First-principles data

Sc2AsSe in Imma
functional: DFT-r2SCAN
magnetic moment: 0.00 μB/formula unit

MnCuTlSe2 in I-4m2
functional: DFT-r2SCAN
magnetic moment: 0.00 μB/formula unit

AgCo2Sn in Pmm2
functional: DFT-PBE
remark: another spin order may be lower
magnetic moment: 2.26 μB/formula unit

AlInCu2Te4 in I-4
functional: HSE06+D3
magnetic moment: 0.00 μB/formula unit